Simulation summary

compound & space group & theory & remark & highest zone-center phonon frequency [cm-1] \\
\hline
GdH2NO5 & P21, monoclinic & r2SCAN+rVV10 & without LO-TO splitting & 3719 \\